When Sr2Cu(HSeO3)2(SeO3)2 (space group P-1, #2) is calculated with r2SCAN+U, the formation energy from the elements is -1.5 eV atom⁻¹. We ran r²SCAN on Sr2Zn3Ga2 (space group C2/m, #12) and found that its density of states at the Fermi level is 0.58 per eV per atom. When La2MoO5 (space group I4/m, #87) is calculated with HSE, the calculated smallest valence-to-conduction band separation at the same k-point is 1.64 eV. We ran r²SCAN on Ir3Sn7 (space group Im-3m) and found that its single-crystal elastic constant C11 is 232 GPa, its single-crystal elastic constant C12 is 76.8 GPa and its single-crystal elastic constant C44 is 71.7 GPa. When wurtzite GaN (11-20) (space group P63mc, #186) (terminated by GaN over GaN, from the bulk band edges) is calculated with HSE, the surface ionisation energy is 6.5 eV. In experiments on GaN (P63mc), the surface ionisation energy is 7.5 eV (p-type; sum of electron affinity and band gap). We ran r2SCAN+rVV10 on HgAl2Te4 (space group I-4, #82) (at 600 kelvin) and found that its median heat-carrier MFP is 39 nm, its median v_g of heat-carrying phonons is 1.7 km s⁻¹ and its median relaxation time τ of the heat carriers is 21 ps. We ran r2SCAN shifted to the HSE06 gap on CsRu(AsO4)2 (space group P-3, #147) and found that its n_∞ is 2.02, its high-frequency relative permittivity is 4.07, its index of refraction at 589 nm is 2.19, its optical birefringence (λ → ∞) is 0.021, its birefringence at a wavelength of 589 nm is 0.072 and its direct-transition absorption onset at α = 1 × 10⁴ cm⁻¹ is 2.52 eV. When Hf5MoN6 (space group C2/m) is calculated with r²SCAN, the imaginary part of the interband dielectric function at 3 eV is 6.3 and the imaginary part of the interband dielectric function at 5 eV is 3.8.